Simulation summary

Q: What does r2SCAN meta-GGA give for a (110)-oriented surface of Sc₄Te₃Se (Cmmm) (outermost layer half a plane of Te, subsurface Sc)?
A: The γ_surf is 0.79 J m⁻².

Q: What does r2SCAN meta-GGA give for a (010)-oriented surface of Ir₂CaB₂ (Fddd) (9.2 Å thick layer)?
A: The γ_surf is 2.02 J m⁻².

Task: estimate the MACE-MPA-0 (machine-learned potential) result for a (112̄0)-oriented surface of Sr₂Zn₂GeSn (P6̄m2) (6.7 Å thick layer).
Answer: γ_surf 0.77 J m⁻²

Task: estimate the r2SCAN meta-GGA result for a (010)-oriented surface of Zn₃Fe₅ (Cmmm).
Answer: γ_surf 1.92 J m⁻²

Q: What does EAM (force field) give for the (001) surface of W4Mo3 (C2/m) (5.2 Å film)?
A: The γ_surf is 3.32 J m⁻².

Task: estimate the r2SCAN meta-GGA result for a (001)-oriented surface of Mn₆MoTi₅ (Immm) (6.2 Å thick layer) (remark: doubtful).
Answer: γ_surf 1.96 J m⁻²

Task: estimate the r2SCAN+rVV10 result for the (011) surface of Ag2HgSe2 (P21/c).
Answer: γ_surf 0.42 J m⁻²

Q: What does r2SCAN meta-GGA give for a (010)-oriented surface of Zn(OH)₂·H₂O (P1) (remark: may be polar)?
A: The γ_surf is 0.91 J m⁻².

Q: What does r2SCAN meta-GGA give for the (10-10) surface of CuIn (P6/mmm) (ending in half a plane of CuIn over In)?
A: The γ_surf is 0.92 J m⁻².

Q: What does GGA-PBEsol give for a (010)-oriented surface of PdHfSi₂ (Pmc2₁) (7.0 Å thick layer)?
A: The γ_surf is 2.61 J m⁻².

Task: estimate the r2SCAN+rVV10 result for a (111̄)-oriented surface of Nb₂Sn₂O₇ (C2/c).
Answer: γ_surf 0.79 J m⁻²

Q: What does r2SCAN meta-GGA give for a (101)-oriented surface of ScY (Pmma) (outermost layer Sc, subsurface Y)?
A: The γ_surf is 1.22 J m⁻².

Task: estimate the r2SCAN meta-GGA result for a (221̄)-oriented surface of Cd₃Te₂S (Cc).
Answer: γ_surf 0.40 J m⁻²

Q: What does r2SCAN+rVV10 give for a (331̄)-oriented surface of Be₂ZnSe₃ (Cc)?
A: The γ_surf is 0.65 J m⁻².

Q: What does r2SCAN meta-GGA give for a (001)-oriented surface of GaCuSr₂O₃S (P4/nmm) (outermost layer O, subsurface Sr)?
A: The γ_surf is 0.77 J m⁻².

Task: estimate the GGA-PBEsol result for the (211) surface of Ti4As3 (I-43d).
Answer: γ_surf 1.67 J m⁻²

Q: What does r2SCAN meta-GGA give for a (211)-oriented surface of In₆Ba₄O₁₃ (Iba2)?
A: The γ_surf is 0.98 J m⁻².

Q: What does r2SCAN+rVV10 give for a (0001)-oriented surface of PtSrSb (P6̄m2) (outermost layer half a plane of Sr, subsurface PtSb)?
A: The γ_surf is 1.09 J m⁻².

Q: What does r2SCAN meta-GGA give for the (130) surface of Hf2ZrN4 (Cmcm)?
A: The γ_surf is 1.76 J m⁻².

Q: What does r2SCAN+rVV10 give for the (110) surface of BaSn3S4 (P21/m)?
A: The γ_surf is 0.45 J m⁻².

Task: estimate the r2SCAN+rVV10 result for a (100)-oriented surface of BiCsGeS₄ (P2₁/c) (outermost layer BiS₂, subsurface S).
Answer: γ_surf 0.26 J m⁻²

Task: estimate the r2SCAN meta-GGA result for a (101)-oriented surface of CdAg₂GeTe₄ (I4̄) (alternative termination).
Answer: γ_surf 0.30 J m⁻²

Task: estimate the r2SCAN+rVV10 result for a (311̄)-oriented surface of S₁₀As₈O₁₂ (Cm).
Answer: γ_surf 0.14 J m⁻²

Task: estimate the r2SCAN meta-GGA result for the (10-1) surface of LiNiO2 (C2/m).
Answer: γ_surf 0.64 J m⁻²

Task: estimate the r2SCAN meta-GGA result for a (051)-oriented surface of Cr₉C₇N₂ (Amm2) (spin-unpolarized).
Answer: γ_surf 3.81 J m⁻²

Q: What does r2SCAN+U give for a (010)-oriented surface of TiK₂F₅ (Pnma) (outermost layer half a plane of K₂F, subsurface F)?
A: The γ_surf is 0.41 J m⁻².

Q: What does r2SCAN meta-GGA give for a (101)-oriented surface of InZn₂AgPo₄ (I4̄2m)?
A: The γ_surf is 0.29 J m⁻².

Q: What does r2SCAN meta-GGA give for the (112) surface of Ti3Pd7 (P4/mmm)?
A: The γ_surf is 1.76 J m⁻².

Q: What does PET-OMat-S (machine-learned potential) give for a (110)-oriented surface of ZnIr₂Hf (Fm3̄m) (11.0 Å thick layer)?
A: The γ_surf is 1.90 J m⁻².

Task: estimate the r2SCAN meta-GGA result for a (101̄0)-oriented surface of Fe₂Ge (P6̄2m) (22.8 Å thick layer).
Answer: γ_surf 1.56 J m⁻²

Q: What does HSE06 hybrid DFT give for a (110)-oriented surface of NiPt₂Co (Pmm2) (8.6 Å thick layer) (remark: doubtful: it includes the strain energy of another functional's geometry)?
A: The γ_surf is 1.43 J m⁻².

Task: estimate the r2SCAN meta-GGA result for the (100) surface of NbRe2Rh5 (Pmmn).
Answer: γ_surf 2.66 J m⁻²